Calculations on intermetallic CrIr3 (space group Pm-3m) with GGA-PBEsol yield a net magnetic moment per f.u. of 1.20 μB.

Calculations on Ti3O (titanium oxide) (space group R-3) with r²SCAN yield a total spin moment per formula unit of 0.00 μB.